First-principles data

[r2SCAN+U] Pu2HCl8 (P-1, no. 2): theoretical VBM–CBM gap = 0.2 eV
[hybrid DFT (HSE06)] PbCd3Se4 (I-42m): theoretical VBM–CBM gap = 1.8 eV
[hybrid DFT (HSE06)] CsCeTiS4 (P21/m): theoretical VBM–CBM gap = 3.2 eV
[hybrid DFT (HSE06)] C16H14N4O (P21, no. 4): theoretical VBM–CBM gap = 5.0 eV
[hybrid DFT (HSE06)] Dy2SmLi3Se6 (C2/m, no. 12) (remark: 4f levels left out): theoretical VBM–CBM gap = 2.3 eV
[GW (G0W0 from r2SCAN)] BaGa2O4 (barium gallate) (Ama2, no. 40): theoretical VBM–CBM gap = 5.7 eV
[r2SCAN50] Hf2PbSiO8 (Cmm2), on the lattice of Hf2SnSiO8: theoretical VBM–CBM gap = 6.8 eV
[G0W0 with spin-orbit coupling] Sn2W8Se11S12 (P-3): theoretical VBM–CBM gap = 0.8 eV
[hybrid DFT (HSE06)] Sb2TeBr (R-3m, no. 166): theoretical VBM–CBM gap = 0.3 eV
[PBE0+SOC] MgBaS2O8 (R-3, no. 148): theoretical VBM–CBM gap = 8.9 eV
[hybrid DFT (HSE06)] Al2Cu2Se3S (C2, no. 5): theoretical VBM–CBM gap = 2.5 eV
[hybrid DFT (HSE06)] CeCaRbCl6 (P-31c, no. 163): theoretical VBM–CBM gap = 4.8 eV
[DFT (LDA)] SrCsCO3F (P-6m2, no. 187): theoretical VBM–CBM gap = 4.0 eV
[hybrid DFT (HSE06)] Bi3SbS3 (P21/m), +2% biaxial strain in the (100) plane: theoretical VBM–CBM gap = 0.9 eV
[DFT (r2SCAN)] NbZr2C2 (C2/m, no. 12): theoretical VBM–CBM gap = 0.0 eV
[hybrid DFT (HSE06)] ScBiSe3 (R3m, no. 160): theoretical VBM–CBM gap = 1.6 eV